First-principles data

With DFT-PBEsol, we obtain for LiCa<sub>2</sub>AgBr<sub>6</sub> (lithium calcium silver bromide) (R3) (+4.5% [1-100] uniaxial strain) a mean atomic volume of 28.0 Å³/atom.
Calculations on C10H20Br2GeS4 (P2/c) with r²SCAN+rVV10 shifted to the HSE06 gap yield a direct absorption edge (α = 1 μm⁻¹) of 4.23 eV, a calculated absorption threshold measured from the band-gap energy of 0.55 eV, a direct absorption edge (α = 10 μm⁻¹) of 4.39 eV, a 589 nm absorption coefficient due to k-conserving transitions of 0.00 per μm and an ideal solar cell efficiency for a 0.5 μm thick absorber with direct absorption only of 0.0 %.
Calculations on an oxygen vacancy (V<sub>O</sub>) in La<sub>4</sub>Si<sub>2</sub>O<sub>7</sub>Se<sub>3</sub> (I4<sub>1</sub>/amd) (Wyckoff position 16h (0, 0.03, 0.17), at the chemical potential limit most favourable to the defect) with r²SCAN with HSE06 band edges (remark: further charges may be stable) yield a defect formation energy of the +2 charge state for E<sub>F</sub> at the valence band edge of -1.15 eV, a defect formation energy of the +1 charge state for E<sub>F</sub> at the valence band edge of 0.60 eV and a defect formation energy of the 0 charge state for E<sub>F</sub> at the valence band edge of 1.54 eV.
With DFT (LDA), we obtain for Ca<sub>3</sub>Ga<sub>2</sub>O<sub>6</sub> (calcium gallium oxide) (I4/mmm) a formation energy per atom of -2.72 eV per atom.
Calculations on SrCoF<sub>4</sub> (strontium cobalt fluoride) (I4/mcm) with r²SCAN+U yield a nearest-neighbour bond length d(Co–F) of 1.97 angstrom and a nearest-neighbour bond length d(Sr–F) of 2.48 angstrom.
Calculations on BeGaAlSe<sub>4</sub> (beryllium gallium aluminum selenide) (I-4) (at T = 300 K) with DFT-r2SCAN yield a heat-carrier mean free path (median) of 130 nm, a median v<sub>g</sub> of heat-carrying phonons of 2.5 km/s and a median τ of heat-carrying phonons of 47 ps.
Calculations on GdYC<sub>2</sub>I<sub>2</sub> (Cm) with r²SCAN+rVV10 yield a mean atomic volume of 24.9 Å³/atom.
With r²SCAN+rVV10, we obtain for Pt(100) [Fm-3m] grown on Bi<sub>2</sub>OS<sub>2</sub>(001) [P4/nmm] a minimum distance across the interface d<sub>min</sub> of 2.31 angstrom and an interface dipole potential step ΔV of 1.37 eV.
With DFT-r2SCAN, we obtain for ScInS<sub>2</sub> (scandium indium sulfide) (R-3m) ((0001) biaxial strain, ε = -0.5%) a calculated band-gap energy of 0.61 eV.
With DFT-r2SCAN, we obtain for Ni3Pt2Ga8 (Cmmm) a density of states at the Fermi level of 0.37 per eV per atom.
With r²SCAN+rVV10, we obtain for KPbTbBr<sub>6</sub> (potassium lead terbium bromide) (P-31c) a nearest-neighbour bond length d(Tb–Br) of 2.81 angstrom, a nearest-neighbour bond length d(Pb–Br) of 3.02 angstrom and a nearest-neighbour bond length d(K–Br) of 3.24 angstrom.
With r²SCAN+U, we obtain for Fe<sub>4</sub>O<sub>3</sub>F<sub>5</sub> (Cmcm) (at T = 300 K) a heat-carrier mean free path (median) of 19 nm, a median v<sub>g</sub> of heat-carrying phonons of 3.2 km/s and a median τ of heat-carrying phonons of 4.5 ps.
Calculations on Ag<sub>2</sub>SbS<sub>3</sub> (Imm2) with r²SCAN+rVV10 yield a density of states at the Fermi level of 0.24 per eV per atom.
With r²SCAN+rVV10, we obtain for GaAlS3 (Cmc21) (at 600 K) a force from third-order IFCs as % of that from second-order IFCs at classical thermal displacements of 22, a percentage of the inverse lifetime of heat-carrying phonons due to four-phonon collisions of 8 and a percent of lattice heat conduction due to interband phonon tunneling of 7.
With r²SCAN with spin–orbit coupling, we obtain for La<sub>4</sub>OS<sub>4</sub>Cl<sub>2</sub> (Cmc2<sub>1</sub>) a spin splitting of the valence band of 0.00 meV, a valence-band spin-splitting coefficient α of 0.09 eV Å, a magnitude of the conduction-band spin splitting of 0.00 meV and a conduction band spin splitting parameter α<sub>c</sub> of 0.06 eV Å.
Calculations on magnesium-site iron (Fe<sub>Mg</sub>) in Sr<sub>2</sub>MgAs<sub>2</sub> (strontium magnesium arsenide) (Cmc2<sub>1</sub>) with r²SCAN+rVV10 with HSE06 band edges yield a ZPL (e⁻ capture at q = +1) of 1.25 eV, a Franck–Condon shift for electron capture at charge +1 of 0.33 eV, an avg. phonon energy (e⁻ capture at q = +1) of 20 meV, a lower-bound estimate of the Huang–Rhys parameter S for electron trapping in charge state +1 of 16.1, a classical barrier for electron capture by multiphonon emission at a center of charge +1 of 0.65 eV and an emission peak energy for radiative electron capture in charge state +1 of 0.92 eV.
Calculations on Sr<sub>3</sub>Ga<sub>2</sub>V<sub>3</sub>O<sub>12</sub> (strontium gallium vanadium oxide) (Ia-3d) with DFT-HSE06 yield a calculated band-gap energy of 2.72 eV.
Calculations on Zn<sub>2</sub>As<sub>2</sub>O<sub>7</sub> (C2/c) with DFT-r2SCAN yield a vibrational Helmholtz energy A<sub>vib</sub> at 50 K of 72 meV atom⁻¹, a vibrational Helmholtz energy A<sub>vib</sub> at 100 K of 70 meV atom⁻¹, a vibrational Helmholtz energy A<sub>vib</sub> at 200 K of 59 meV atom⁻¹, a vibrational Helmholtz energy A<sub>vib</sub> at 298 K of 42 meV atom⁻¹, a vibrational Helmholtz energy A<sub>vib</sub> at 600 K of -48 meV atom⁻¹ and a vibrational Helmholtz energy A<sub>vib</sub> at 1000 K of -220 meV atom⁻¹.
With DFT-HSE06, we obtain for glassy Si<sub>0.6</sub>Ta<sub>0.34</sub>Al<sub>0.06</sub>O<sub>1.834</sub>N<sub>0.204</sub> (remark: a learned potential made the glass) a calculated E<sub>g</sub> including tail states of 3.914 eV.
With DD-RSH-CAM, we obtain for La on Ca's site in Ba2CaPd3O6 (Fmmm) a (1+/0) donor level above the valence band of 2.47 eV and a (1+/0) donor level below the conduction band of 1.62 eV.
With DFT-r2SCAN, we obtain for F substituting for O in Cs4RbCuO2Se (P4/mmm) (1 in 8) a maximum atom-resolved spin moment of 0.014 μ_B.
With r²SCAN+U shifted to the HSE06 gap, we obtain for Ba<sub>3</sub>SrMo<sub>2</sub>O<sub>9</sub> (barium strontium molybdenum oxide) (P-3m1) a calculated absorption threshold measured from the band-gap energy of 0.39 eV, a direct absorption edge (α = 10 μm⁻¹) of 1.49 eV, a 589 nm absorption coefficient due to k-conserving transitions of 2.1 per μm and an ideal solar cell efficiency for a 0.5 μm thick absorber with direct absorption only of 18.6 %.
With r²SCAN+rVV10, we obtain for La<sub>5</sub>TeS<sub>4</sub> (Immm) a shear modulus of elasticity of 38.2 GPa, a Young's modulus of 98.7 GPa, a Poisson coefficient of 0.29, a volumetric mass density of 5.86 g cm⁻³, a B of 79.5 GPa and a universal elastic anisotropy index of 2.9.
Calculations on Er<sub>11</sub>In<sub>6</sub>Si<sub>4</sub> (erbium indium silicide) (I4/mmm) with DFT-r2SCAN yield a mean atomic volume of 24.4 Å³/atom.
With DFT-r2SCAN, we obtain for MnAl<sub>2</sub>Se<sub>3</sub>S (P1) a vibrational Helmholtz energy A<sub>vib</sub> at 50 K of 39 meV atom⁻¹, a vibrational Helmholtz energy A<sub>vib</sub> at 100 K of 35 meV atom⁻¹, a vibrational Helmholtz energy A<sub>vib</sub> at 200 K of 18 meV atom⁻¹, a vibrational Helmholtz energy A<sub>vib</sub> at 298 K of -10 meV atom⁻¹, a vibrational Helmholtz energy A<sub>vib</sub> at 600 K of -135 meV atom⁻¹ and a vibrational Helmholtz energy A<sub>vib</sub> at 1000 K of -359 meV atom⁻¹.
Calculations on MgIn<sub>2</sub>O<sub>4</sub> (magnesium indium oxide) (P4<sub>1</sub>22) with DFT-r2SCAN yield a m* of holes parallel to the (001) plane of 2.8 m0 and a c-axis hole mass m<sub>h</sub>,c of 8.6 m0.
With r²SCAN with spin–orbit coupling, we obtain for ScZrFe2 (P4/mmm) a Fe orbital moment for magnetization along the a axis of 0.057 μ_B.
With r²SCAN+U, we obtain for SrY3Fe4O12 (Pm) a bulk modulus of 182 GPa.
With DFT-r2SCAN, we obtain for Tm<sub>3</sub>S<sub>2</sub> (thulium sulfide) (P-3m1) (remark: 4f moments left out; the magnetic order is undecided) a maximum magnetic moment on an individual atom of 0.08 μ_B, a magnetisation μ<sub>0M</sub> of 0.04 T, an abs((N_↑ − N_↓)/(N_↑ + N_↓)) at E<sub>F</sub> of 27 % and a FM stabilisation energy against the most favourable competing order of 2 meV per magnetic atom.
Calculations on α-silicon nitride-structured Si<sub>3</sub>N<sub>4</sub>(0001) with a Rh(001) overlayer with r²SCAN+rVV10 yield an interlayer distance at the interface of 1.27 angstrom.
With r²SCAN+rVV10, we obtain for Mn<sub>2</sub>Ni intermetallic (Pnma) a maximum magnetic moment on an individual atom of 3.52 μ_B, a magnetisation μ<sub>0M</sub> of 0.00 T, an abs((N_↑ − N_↓)/(N_↑ + N_↓)) at E<sub>F</sub> of 0.00 % and a FM stabilisation energy against the most favourable competing order of -99 meV per magnetic atom.
Calculations on TaGe<sub>2</sub>/GaP(110) with r²SCAN with HSE06 band edges (remark: this method failed a lab check: a barrier's change between two contacts on one III–V crystal; this method failed a lab check: a barrier's change between two nitrides or other such compounds on Si or Ge) yield an n-type Schottky barrier of 0.98 eV and a p-type Schottky barrier of 1.25 eV.